Within DFT (PBE), ilmenite-type AsLiO3 in R-3 is found to have a cell volume V (hexagonal axes) of 300.5 Å³, a number of atoms in the cell of 30 and a volume per atom of 10.02 Å³. Within r²SCAN+rVV10, Ge3PbSe4 in Pm is found to have a cell volume V of 199.0 Å³, a number of atoms in the cell of 8 and a volume per atom of 24.87 Å³. Within r²SCAN+U, FeNaO2 in Fd-3m is found to have a cell volume of 668.8 Å³, a number of atoms in the cell of 64 and a volume per atom of 10.45 Å³. Within r²SCAN+D4, BaAg2SnS4 in I222 is found to have a unit-cell volume of 401.3 Å³ and a number of atoms in the cell of 16. AlCuNi in P3m1 was studied in EAM (force field) (remark: doubtful: it relaxed to a cell whose proportions differ from the given one's by over 8%), where its volume of the conventional unit cell (3 atoms) equals 39.31 Å³ and its volume per atom equals 13.10 Å³. Within r²SCAN+D3(BJ), Nb2PtS10Sn2 in P-3m1 is found to have a unit cell volume of 311.1 Å³ and a number of formula units Z of 1. Within r²SCAN+U, KFeP2O7 in P21/c is found to have a volume of the conventional unit cell of 584.8 Å³, a number of formula units Z of 4 and a volume per atom of 13.29 Å³. Within rigid-ion Morse (force field), rhombohedral BaO3Ti (remark: doubtful) is found to have a volume of the conventional unit cell (hexagonal axes, 15 atoms) of 192.4 Å³. Within MACE-MPA-0 (machine-learned potential), O6Sc3Zr in P21/m is found to have a volume of the conventional unit cell (20 atoms) of 225.3 Å³. BaSrNi2Si2 in P4mm was studied in vdW-DF3-opt2, where its cell volume V equals 145.8 Å³, its number of atoms in the cell equals 6 and its volume per atom equals 24.31 Å³. Within DFT (r2SCAN), Pd5PtPb14 in I4mm is found to have a unit cell volume (Z = 2) of 1015 Å³. Within GFN1-xTB (tight binding), As7Ga5In2 in R3m is found to have a unit-cell volume (hexagonal axes) of 1026 Å³ and a number of formula units Z of 3.